{"formula": "film of cubic ZrMo₂(100) on orthorhombic BaTiO₃(010)", "xc": "r²SCAN+rVV10 with HSE06 band edges", "remark": "this method failed a lab check: a barrier's change between two metals on one substrate", "n-type Schottky barrier height [eV]": 0.137, "p-type Schottky barrier height [eV]": 3.38}
{"formula": "WS₂ monolayer on a TiS₂ electrode", "xc": "r²SCAN+rVV10 with HSE06 band edges", "remark": "this method failed a lab check: a barrier's change between two contacts, against spectra", "n-type Schottky barrier height [eV]": 1.90, "p-type Schottky barrier height [eV]": 0.166}
{"formula": "Ni₂B/6H-SiC(0001)", "xc": "r²SCAN with HSE06 band edges", "remark": "this method failed its lab check", "n-type Schottky barrier height [eV]": 1.24, "p-type Schottky barrier height [eV]": 1.67}
{"formula": "film of tetragonal TiAl₃(112) on SiO₂(101) [P4₁2₁2]", "xc": "r²SCAN+rVV10 with HSE06 band edges", "remark": "this method failed a lab check: a barrier's change between two metals on one substrate", "n-type Schottky barrier height [eV]": 2.44, "p-type Schottky barrier height [eV]": 5.12}
{"formula": "film of hexagonal Zr₅Al₃C(101̄0) on monoclinic Ca₃WO₆(010)", "xc": "r²SCAN+rVV10 with HSE06 band edges", "remark": "this method failed a lab check: a barrier's change between two metals on one substrate", "n-type Schottky barrier height [eV]": 0.58, "p-type Schottky barrier height [eV]": 4.04}
{"formula": "Rh₃Se₈/AlN(0001)", "xc": "r²SCAN with HSE06 band edges", "remark": "this method failed its lab check", "n-type Schottky barrier height [eV]": 1.73, "p-type Schottky barrier height [eV]": 3.88}
{"formula": "Fm-3m Ag(110) on P4mm PbTiO3(100), fit 2", "xc": "r²SCAN+rVV10 with HSE06 band edges", "remark": "this method failed a lab check: a barrier's change between two metals on one substrate", "n-type Schottky barrier height [eV]": 0.394, "p-type Schottky barrier height [eV]": 2.46}
{"formula": "film of hexagonal WN(101̄0) on rhombohedral InSe(0001)", "xc": "r²SCAN+rVV10 with HSE06 band edges", "remark": "this method failed a lab check: a barrier's change between two metals on one substrate", "n-type Schottky barrier height [eV]": 0.519, "p-type Schottky barrier height [eV]": 0.605}
{"formula": "Zr₃Au/N-terminated diamond(100)", "xc": "r²SCAN with HSE06 band edges", "remark": "this method failed its lab check", "n-type Schottky barrier height [eV]": 3.77, "p-type Schottky barrier height [eV]": 1.52}
{"formula": "film of cubic ScAl₃(111) on trigonal ZrSe₂(0001)", "xc": "r²SCAN+rVV10 with HSE06 band edges", "remark": "this method failed a lab check: a barrier's change between two metals on one substrate", "n-type Schottky barrier height [eV]": 0.150, "p-type Schottky barrier height [eV]": 0.695}
{"formula": "film of trigonal Ta₂N(101̄0) on orthorhombic SrCaGe(001)", "xc": "r²SCAN+rVV10 with HSE06 band edges", "remark": "this method failed a lab check: a barrier's change between two metals on one substrate", "n-type Schottky barrier height [eV]": 0.66, "p-type Schottky barrier height [eV]": 0.20}
{"formula": "Rh/BP(110)", "xc": "r²SCAN with HSE06 band edges", "remark": "this method failed a lab check: a barrier's change between two contacts on one III–V crystal; this method failed a lab check: a barrier's change between two nitrides or other such compounds on Si or Ge", "n-type Schottky barrier height [eV]": 1.48, "p-type Schottky barrier height [eV]": 0.46}